DFT results

crystal  space group  system  method  atomic volume [Å³ per atom]
Ge2AsP  Aem2  4 + 4 superlattice  LDA  19
Nd2YTaN4  C2/c  -  r2SCAN  14